Computed values

C20H24CdCl2N4O10 (P-1) | r2SCAN+rVV10 | conduction-band effective mass: 1.50 m0
BiO$_4$Sc (Cmmm), Mg incorporated on the Sc sublattice (Mg$_\text{Sc}$), in equilibrium with the competing phases the host would decompose into | r2SCAN with HSE06 band edges (remark: further charges may be stable) | formation energy (E$_F$ = E$_g$/2): 1.17 eV
Ti5Pt2Cu3In3Sn2 (Cm) | r²SCAN | net spin moment: 0.00 μB/atom
MgHfIr2 (Fm-3m) | GGA-PBEsol | minimum optical phonon frequency ω$_{min}$ at the Γ point (imaginary modes negative): 155.4 cm^-1
O$_4$SrTb$_2$ (Pnma), at a temperature of 600 K | r²SCAN | phonon thermal conductivity along the a axis: 1.6 W/m-K | b-axis lattice thermal conductivity: 3.3 W/m-K | lattice thermal conductivity along the c axis: 1.5 W/m-K
AlPd$_5$Ti$_4$ (Pmmm) | r²SCAN | C$_{11}$: 271 GPa | C$_{12}$: 143 GPa | C$_{13}$: 66.2 GPa | C$_{22}$: 243 GPa | C$_{23}$: 132 GPa | C$_{33}$: 281 GPa
Cd2Zn3O5 (Cm), +2.4% uniaxial strain along [100] | GGA-PBEsol | minimum optical phonon frequency ω$_{min}$ at the Γ point (imaginary modes negative): 57.62 cm^-1
N$_2$TeTh$_2$ (I4/mmm) | r2SCAN+rVV10 | calculated band-gap energy: 1.98 eV
CrO$_{10}$TiV$_2$ (P$\bar{4}$m2) | r2SCAN+rVV10 | modulus of elasticity in shear: 35.5 GPa | E: 89.7 GPa | Poisson's ratio: 0.26 | ρ$_{calc}$: 3.41 g/cm³ | bulk modulus: 45.3 GPa | elastic anisotropy index Aᵁ: 2.6
aluminum orthotantalate (Cmmm) | HSE06+BSE | binding energy of the lowest Q = 0 exciton: 0.627 eV | n$_{BSE}$(589 nm): 2.157
Sn2SiS6 (C2/c) | strained cells' stresses (r2SCAN+rVV10) | longitudinal modulus used as AMSET input: 33 GPa
AgMgGaSe3 (Cm), at 300 K | r2SCAN+rVV10 | frequency ω at which the normalized cumulative κ$_L$ of 100 nm grains reaches 50%: 51 cm^-1 | frequency ω at which the normalized cumulative κ$_L$ of 100 nm grains reaches 90%: 130 cm^-1